Simulation summary

[r2SCAN] Zr3Ni2CuAl3 [#189]: average atomic basin volume of zirconium from Bader analysis = 14.6 Å3, average atomic basin volume of nickel from Bader analysis = 20.9 Å3, average atomic basin volume of copper from Bader analysis = 23.6 Å3, average atomic basin volume of aluminum from Bader analysis = 11.9 Å3
[r2SCAN+rVV10] BaPtAuSb2 [#11]: average atomic basin volume of barium from Bader analysis = 25.9 Å3, average atomic basin volume of platinum from Bader analysis = 24.3 Å3, average atomic basin volume of gold from Bader analysis = 26.6 Å3, average atomic basin volume of antimony from Bader analysis = 24.7 Å3
[r2SCAN+rVV10] K2ErTmTe4 [#10]: average atomic basin volume of potassium from Bader analysis = 22.1 Å3, average atomic basin volume of erbium from Bader analysis = 17.0 Å3, average atomic basin volume of thulium from Bader analysis = 16.7 Å3, average atomic basin volume of tellurium from Bader analysis = 48.8 Å3
[r2SCAN] MgZnRhO4 [#74]: average atomic basin volume of magnesium from Bader analysis = 4.4 Å3, average atomic basin volume of zinc from Bader analysis = 10.8 Å3, average atomic basin volume of rhodium from Bader analysis = 10.9 Å3, average atomic basin volume of oxygen from Bader analysis = 12.3 Å3